DFT results

Task: estimate the r2SCAN+rVV10 shifted to the HSE06 gap result for rhombohedral K4Tb3TmSe8 (No. 166).
Answer: refractive index at 589 nm (across c) 2.49 and refractive index at 589 nm (along c) 2.31